| Compound | Space group | System | Functional | Result |
|---|---|---|---|---|
| CaMg<sub>9</sub>Ag<sub>3</sub> | #12 | - | r2SCAN meta-GGA | field gradient Vzz (Ca) -0.56 ×10²¹ V/m²; field gradient's asymmetry (Ca) 0.18; quadrupole coupling size (Ca) 0.549 MHz; highest NQR line (Ca) 0.117 MHz |
| Zn<sub>4</sub>Ta<sub>2</sub>O<sub>9</sub> | #60 | - | HSE06 hybrid DFT | calculated band gap 5.03 eV |
| MgZr<sub>2</sub>N | #160 | - | r2SCAN meta-GGA | lattice constant a 3.294 Å; lattice constant c 23.20 Å; density 5.045 g/cm³; mean distance to the nearest neighbour 2.505 Å; shortest distance between two atoms 2.251 Å |
| Ag2GaBSe4 | I-4 | (102) surface, ending in 2 Se over Ag2GaBSe and, on the other side, ending in Se over Ag2GaBSe | r2SCAN meta-GGA | mean surface energy 0.33 J/m²; filled surface states above valence top 0.25 eV; mean tensile surface stress averaged over directions 0.3 N/m |